Calculated properties

Within r2SCAN+rVV10, amorphous In–As–Se (18 at.% In, 20 at.% As and 62 at.% Se) (remark: a learned potential made the glass) is found to have a volumetric mass density of 4.90 g/cc. Within DFT (r2SCAN), Fe–Ti–Si–B glass (57 at.% Fe, 16 at.% Ti, 11 at.% Si and 16 at.% B) (remark: a learned potential made the glass) is found to have a mass per unit volume of 6.413 g/cc, a mean coordination number (MCN) of 12.17, a bond length (mean) of 2.535 angstrom and a formation energy per atom of -0.144 eV per atom. Within DFT (r2SCAN), Ti₅Ta₂Si₂N₁₀ (space group P-3m1) (no spin) is found to have a crystal density of 6.91 g/cc, a cohesive energy of 6.61 eV per atom and a DOS at the Fermi level of 0.275 per eV per atom. amorphous Si-La-O-N (cation ratio Si:La = 91:9, N/(N+O) = 0.06) was studied in a learned potential, where its density (d) equals 2.619 g/cc, its number density (ρN) equals 67.072 atoms/nm³ and its average cation coordination equals 4.200. Within DFT (r2SCAN), La₈BiP₆S (space group Fm-3m) is found to have a crystal density of 5.57 g/cc, a ΔE vs. competing phases of 53 meV/atom, a cohesive energy of 5.38 eV per atom and a DOS at the Fermi level of 0.18 per eV per atom. Within r2SCAN+rVV10, Rb₂CuTaSe₄ (rubidium copper tantalum selenide) (space group Fddd) is found to have a crystal density of 5.02 g/cc, a ΔE vs. competing phases of -11 meV/atom and a cohesive energy of 4.23 eV per atom. Fe₂AlGe (iron aluminum germanide) (space group Fm-3m) was studied in DFT (r2SCAN), where its crystal density equals 7.49 g/cc, its ΔE vs. competing phases equals 198 meV/atom, its cohesive energy equals 4.17 eV per atom and its DOS at the Fermi level equals 0.57 per eV per atom. Within r2SCAN+U+rVV10, PbMnZrO₅ (lead manganese zirconium oxide) (space group R-3) is found to have a crystal density of 7.36 g/cc and a ΔE vs. competing phases of 54 meV/atom. CaRh₃InGe (calcium rhodium indium germanide) (space group P-6m2) was studied in DFT (r2SCAN), where its crystal density equals 8.001 g/cc, its mean nearest-neighbor separation equals 2.650 angstrom, its lattice parameter along the a axis equals 5.781 angstrom, its c equals 3.845 angstrom and its ⟨d⟩ from the In site to its 6 NNs equals 2.603 angstrom. YBiSnO₆ (yttrium bismuth tin oxide) (space group P321) was studied in r2SCAN+rVV10, where its crystal density equals 7.18 g/cc, its ΔE vs. competing phases equals 97 meV/atom and its cohesive energy equals 5.14 eV per atom. Within r2SCAN+rVV10, amorphous Si₀.₆₁Bi₀.₂₆Ga₀.₁₃Ox (remark: a learned potential made the glass) is found to have a mass per unit volume of 4.399 g/cc, a Young modulus of 58.485 GPa, an average cation CN of 4.261, a bond length (mean) of 1.850 angstrom and a formation energy per atom of -2.466 eV per atom. Within r2SCAN+rVV10, amorphous Si-Al-O-N (cation ratio Si:Al = 79:21, N/(N+O) = 0.27) (remark: a learned potential made the glass) is found to have a volumetric mass density of 2.56 g/cc. PtV2O6 (space group C2/c) was studied in r2SCAN+U, where its crystal density equals 5.26 g/cc and its ΔE vs. competing phases equals 18 meV/atom. Ti₉SnO₂₀ (titanium tin oxide) (space group I-4) was studied in DFT (r2SCAN), where its crystal density equals 4.13 g/cc, its ΔE vs. competing phases equals 18 meV/atom and its cohesive energy equals 6.56 eV per atom. ZrTi₂O (zirconium titanium oxide) (space group Cmmm) was studied in DFT (r2SCAN), where its crystal density equals 5.67 g/cc, its ΔE vs. competing phases equals -34 meV/atom and its DOS at the Fermi level equals 0.57 per eV per atom. PNO₅ (space group Cc) was studied in r2SCAN+rVV10, where its crystal density equals 2.24 g/cc, its ΔE vs. competing phases equals 45 meV/atom and its cohesive energy equals 4.37 eV per atom.